Ba2 La1 S3 [P$\bar{3}$m1, No. 164]
functional: r2SCAN+rVV10
density of electronic states at ε$_F$: 0.29 per eV per atom

Al1 Ca2 Li1 Se4 [I$\bar{4}$, No. 82]
functional: r²SCAN
mean atomic volume: 28.7 Å³/atom

P-6m2 MoP(0001) on R-3m NaErS2(10-14)
functional: r2SCAN+rVV10 with HSE06 band edges
remark: this method failed a lab check: a barrier's change between two metals on one substrate; 4f levels left out
Schottky barrier height for electrons: 0.314 eV
Schottky barrier height for holes: 2.82 eV

α-arsenic, +2.4% biaxial strain in the (0001) plane, other dimensions held
functional: PET-OMat-S+D3(BJ) (machine-learned potential)
lowest Γ-point phonon frequency excluding acoustic modes (imaginary reported as negative): 164.5 cm-1